Calculated properties

Calculations on tetragonal LuVO₄(110) covered by orthorhombic CoB(001) with r2SCAN+rVV10 yield a shortest distance across of 1.43 Å and an interface dipole of -0.08 eV.